{"formula": "Y4Sb2TeSe", "sg": "P2/m", "xc": "r2SCAN+rVV10", "bare plasma frequency ωpl [eV]": 4.24, "Fermi velocity vF (rms) [×10⁵ m/s]": 7.32, "electrical resistivity times electron MFP [×10⁻¹⁶ Ω m²]": 20.8, "lowest plasma frequency ωp [eV]": 4.08, "maximum plasma energy ħω_p [eV]": 4.39, "ρ0λ along the best axis [×10⁻¹⁶ Ω m²]": 19.6}
{"formula": "YCo3C", "sg": "Pm-3m", "xc": "DFT-r2SCAN", "formation energy per atom [eV atom⁻¹]": -0.03}
{"formula": "CaPdPt", "sg": "Imma", "xc": "DFT-r2SCAN", "elastic constant C44 [GPa]": 62.5, "elastic constant C55 [GPa]": 62.3, "elastic constant C66 [GPa]": 38.8}
{"formula": "NaAlTe2", "sg": "I-42d", "xc": "PBEsol+D3(BJ)", "remark": "doubtful: it relaxed to a cell whose proportions differ from the given one's by over 8%", "cell volume per atom [A^3/atom]": 30.3}
{"formula": "VMnRuGa", "sg": "F-43m", "xc": "DFT-r2SCAN", "fractional change in magnetic moment per fractional change in volume": 2.10, "bulk modulus −V(∂P/∂V) [GPa]": 162}
{"formula": "Y3Ge2C12", "sg": "P-3m1", "case": "spin-orbit: if heavy", "xc": "DFT-r2SCAN", "ρel-ph (T = 300 K, lowest-resistivity direction) [uOhm cm]": 15.70, "ρ_max/ρ_min over crystal directions": 2.13, "r2SCAN Ziman electron-phonon resistivity at 77 K, SOC-corrected where applicable [uOhm cm]": 2.71, "r2SCAN phonon-limited temperature coefficient of resistivity α at 300 K with any correction for spin-orbit coupling [% per K]": 0.434, "Drude relaxation time at 300 K (r2SCAN, with any spin-orbit correction) [fs]": 30.8, "ωp (r2SCAN + SOC correction, if any) [eV]": 2.89}
{"formula": "sodium monophosphide (NaP)", "sg": "P212121", "case": "N_P center, 4a site at x = 0.11, y = 0.56, z = 0.53, growth conditions giving the lowest defect formation energy", "xc": "r2SCAN with HSE06 band edges", "defect formation enthalpy with the Fermi energy at midgap [eV]": 1.83}
{"formula": "Sr3Ag4Ga2", "sg": "C2/m", "xc": "DFT-r2SCAN", "σ_abs/V for a small spherical nanoparticle in water at λ = 400–700 nm [μm²/μm³]": 32, "σ_abs/V for a small spherical nanoparticle in water at λ = 700–1350 nm [μm²/μm³]": 5.3}
{"formula": "Sr2AsBr", "sg": "I41/amd", "xc": "GLLB-SC", "directionally averaged hole effective mass (harmonic mean) [mₑ]": 0.839}
{"formula": "DyCu4In", "sg": "F-43m", "xc": "r2SCAN + SOC", "remark": "The undoped crystal's own electrons and holes change the coefficient by 10 μV/K or more up to 10²¹ per cm³ at 300 K, up to 10²¹ at 600 K and up to 10²¹ at 900 K, and the second set's often at heavier doping and lower temperature too. Those values hang on the overlap, and on giving electrons and holes the same relaxation time. r2SCAN can close a real gap. In the DFT code and without spin-orbit coupling, HSE06 gives these bands no gap", "electrical conductivity per relaxation time σ/τ of the undoped material at 300 K [×10¹⁸ per Ω m s]": 27, "electrical conductivity per relaxation time σ/τ of the undoped material at 600 K [×10¹⁸ per Ω m s]": 32, "electrical conductivity per relaxation time σ/τ of the undoped material at 900 K [×10¹⁸ per Ω m s]": 41}
{"formula": "Ca2IrN2", "sg": "I4/mmm", "xc": "DFT-r2SCAN", "computed bandgap [eV]": 0.00}
{"formula": "Ba2Pd6CuGe", "sg": "C2/m", "xc": "DFT-r2SCAN", "occupation n_4s per Ge atom": 1.5, "Ge 4s-band center vs. EF (occupied states) [eV]": -9.11, "occupation n_4p per Ge atom": 2.8, "Ge 4p-band center vs. EF (occupied states) [eV]": -3.42}